With PBEsol, we obtain for CsAsI$_{4}$ (No. 65) a unit cell volume (12 atoms) of 579.7 Å³ and a volume per atom of 48.31 Å³.
Calculations on Sc6SnGeSe4 (C2/m) with r²SCAN yield a unit cell volume of 515.6 Å³ and a number of atoms in the cell of 24.
With r²SCAN, we obtain for Ta2S3 (P21/m) a cell volume of 178.4 Å³ and a number of formula units Z of 2.
With PBEsol, we obtain for copper indium sulfide (CuInS$_{2}$) (No. 194) a volume of the unit cell (Z = 2) of 179.7 Å³ and a volume per atom of 22.46 Å³.
Calculations on mercury zinc cadmium selenide (HgZnCdSe$_{3}$) (No. 9) with Stillinger-Weber (force field) yield a unit cell volume (24 atoms) of 626.2 Å³ and a volume per atom of 26.09 Å³.
With PET-OMat-S+D3(BJ) (machine-learned potential), we obtain for cadmium zinc selenide (CdZn$_{2}$Se$_{3}$) (No. 156) a unit cell volume of 147.5 Å³, a number of atoms in the cell of 6 and a volume per atom of 24.59 Å³.
With PBEsol, we obtain for intermetallic Pd$_{2}$Ni (No. 71) a unit-cell volume (6 atoms) of 80.02 Å³.
With r²SCAN, we obtain for tungsten tantalum oxide (W$_{3}$TaO$_{8}$) (No. 10) a unit-cell volume of 134.2 Å³ and a number of formula units Z of 1.
With r2SCAN+rVV10, we obtain for ZnGa3As3Te (R3m) a cell volume (hexagonal axes) of 572.4 Å³ and a number of formula units Z of 3.
Calculations on intermetallic YZnAl (No. 189) with PBEsol yield a conventional cell volume of 176.5 Å³ and a number of atoms in the cell of 9.
With PBE, we obtain for lead calcium molybdenum oxide (Pb$_{2}$CaMoO$_{6}$) (No. 225) a volume of the conventional unit cell of 581.9 Å³, a number of formula units Z of 4 and a volume per atom of 14.55 Å³.
Calculations on WZ AlAs with r²SCAN yield a unit cell volume of 91.55 Å³ and a number of atoms in the cell of 4.
With HSE06, we obtain for In4CuO7 (C2/m) a conventional cell volume of 327.9 Å³ and a number of formula units Z of 2.
Calculations on intermetallic CrRu$_{3}$ (No. 25) with r²SCAN yield a cell volume V (Z = 1) of 53.36 Å³.
With r2SCAN+rVV10, we obtain for PtSeS (No. 29) a conventional cell volume (12 atoms) of 257.0 Å³.
Calculations on potassium sodium aluminum arsenide (K$_{2}$NaAlAs$_{2}$) (No. 72) with r2SCAN+rVV10 yield a volume of the unit cell (24 atoms) of 638.6 Å³ and a volume per atom of 26.61 Å³.
With MS0, we obtain for Tl$_{3}$SbS$_{3}$ (No. 160) a volume of the unit cell (hexagonal axes) of 618.8 Å³, a number of formula units Z of 3 and a volume per atom of 29.47 Å³.
Calculations on Mn₂AuN (P6₃/mmc, No. 194) with r²SCAN yield a conventional cell volume (Z = 2) of 103.3 Å³ and a volume per atom of 12.91 Å³.
Calculations on PdCl3 (Immm) with r2SCAN+rVV10 yield a cell volume of 172.1 Å³, a number of atoms in the cell of 8 and a volume per atom of 21.51 Å³.
Calculations on K2CaSn2S4 (C2/m) with PBEsol yield a cell volume V (18 atoms) of 539.6 Å³.
Calculations on Mg$_{15}$BeB$_{144}$N$_{16}$ (No. 160) with r²SCAN yield a unit cell volume (hexagonal axes) of 4150 Å³ and a number of formula units Z of 3.
Calculations on intermetallic YAuAl (No. 62) with r²SCAN yield a volume of the unit cell (12 atoms) of 248.6 Å³ and a volume per atom of 20.72 Å³.
Calculations on intermetallic Ta$_{4}$Ru$_{2}$CoCu (No. 38) with r²SCAN yield a unit cell volume of 244.2 Å³ and a number of atoms in the cell of 16.
With r²SCAN, we obtain for hafnium germanide (HfGe) (No. 194) a volume of the conventional unit cell of 82.63 Å³ and a number of formula units Z of 2.